Computed values

crystal, space group, case, theory, remark, result
In3CrF6, R-3, "(01-12) surface, ending in In over F", r2SCAN+U, -, sphere-integrated magnetic moment of the topmost chromium atoms 2.39 Bohr magnetons
scandium chromium carbide ScCrC2, #194, "(10-12)-oriented surface, C termination above Cr", r2SCAN, -, sphere-integrated magnetic moment of the topmost chromium atoms 2.31 Bohr magnetons
europium aluminum germanide EuAl2Ge2, #164, "(10-10)-oriented surface, half a layer of Eu termination above AlGe", r2SCAN, -, sphere-integrated magnetic moment of the topmost europium atoms 6.91 Bohr magnetons
terbium manganese silicide TbMnSi, #129, "(001)-oriented surface, Tb termination above Si", r2SCAN, 4f moments left out, sphere-integrated magnetic moment of the topmost manganese atoms 3.41 Bohr magnetons
alpha-Cl3Gd2N (010), -, "0.5 Cl (out of NCl) termination above Gd, Cl, NCl0.5 (out of NCl) and Cl", r2SCAN, -, sphere-integrated magnetic moment of the topmost gadolinium atoms 6.83 Bohr magnetons
goethite (FeHO2), #62, "(100)-oriented surface, O termination above H", r2SCAN+U, -, sphere-integrated magnetic moment of the topmost iron atoms 3.84 Bohr magnetons
hafnium cobalt silicide HfCoSi, #62, "(101)-oriented surface, Hf2Si termination above Co", r2SCAN, -, sphere-integrated magnetic moment of the topmost cobalt atoms 0.28 Bohr magnetons
intermetallic CePtAl2 (010), #63, Ce termination above 2 Al, r2SCAN, -, sphere-integrated magnetic moment of the topmost cerium atoms 1.16 Bohr magnetons